Calculated properties

[r2SCAN+rVV10] Na5USe5 (C2/m, No. 12): net spin moment = 0.00 μ_B/atom
[r2SCAN on a learned potential's paths] LuMn4P2 (P42/mnm, No. 136), Mn diffusion via vacancies, path: the easiest: activation energy for migration = 1.30 eV
[MACE-MPA-0 (machine-learned potential)] AgHg2GaTe4 (I-4): lowest zone-center optical phonon frequency (negative if imaginary) = 28.38 cm⁻¹
[optB88-vdW] Ag3P (Pm-3m, No. 221): average electron effective mass = 0.31 m0
[DFT (r2SCAN)] D019 Zr3Al: K0 = 102 GPa
[DFT (r2SCAN)] TiSn9O20(11-1) (C2/m, No. 12): γ_surf = 1.40 J/m²
[hybrid DFT (HSE06)] alpha-SnS (Pnma, No. 62), Cl_S (remark: further charges may be stable): (0/+1) defect level above the top of the valence band = 1.18 eV, (0/+1) defect level below the bottom of the conduction band = 0.00 eV
[self-consistent phonons (a learned potential corrected by r2SCAN+rVV10, on DFT's structure as the potential relaxed it when warm)] HgAl2SiAs4 (I-4), temperature: 300: lowest static phonon frequency in the supercell at 300 K (SCPH, r2SCAN-corrected potential) = 32 cm⁻¹, lowest static phonon frequency among unit-cell-doubling modes at 300 K from SCPH using an r²SCAN-corrected interatomic potential = 35 cm⁻¹, static frequency of the lowest-lying zone-centre optic mode at 300 K by SCPH with an interatomic potential corrected to the r2SCAN level = 51 cm⁻¹, lowest optical phonon frequency at q = 0 in the static limit, if the mode is polar, at 300 K from SCPH with a machine-learned potential corrected to r2SCAN = 51 cm⁻¹, anharmonicity score σ^A at 300 K from SCPH using an r2SCAN+rVV10-corrected MLIP = 0.20, volume at 300 K from SCPH with an r2SCAN-corrected machine-learned potential = 23.34 A^3/atom
[r2SCAN+rVV10 with HSE06 band edges] Pmc21 InGaN2(100) [wurtzite (11-20)] on F-43m ZnSe(100): valence band discontinuity ΔEv (positive if higher in InGaN2) = 0.21 eV, conduction band discontinuity ΔEc (positive if higher in InGaN2) = -0.54 eV
[DFT (r2SCAN)] Na5SnP3 (P21/c, No. 14), temperature: 300 K: ω at 50% κph accumulation = 37 cm⁻¹, ω at 90% κph accumulation = 156 cm⁻¹
[DFT (r2SCAN)] SrVTeO6 (P-31c, No. 163): root mean square atomic displacement (O, ∥ c, 298 K) = 0.097 angstrom, √⟨u_⊥c²⟩ of O at 298 K = 0.093 angstrom
[GW (G₀W₀@r2SCAN)] ordered BaSe0.5S0.5 (R-3m, No. 166): computed E_gap = 3.66 eV
[r2SCAN+rVV10] BaCa2CdBr8 (P2/m, No. 10): computed E_gap = 3.68 eV
[rVV10] InRhF6 (C2/m, No. 12), two-dimensional structure, 3-layer: cleavage energy = 0.35 J/m²
[r2SCAN + spin-orbit coupling] Y2AlF9 (P-3m1, No. 164), holes (remark: The holes are so heavy that they may hop rather than move in bands, which the calculation assumes): peak τ-scaled power factor σS²/τ at 300 K = 26 ×10¹⁰ W/(m K² s), peak τ-scaled power factor σS²/τ at 600 K = 30 ×10¹⁰ W/(m K² s), peak τ-scaled power factor σS²/τ at 900 K = 30 ×10¹⁰ W/(m K² s)
[hybrid DFT (HSE06)] (OF2)(PF5) (Amm2, No. 38): computed smallest direct gap = 6.26 eV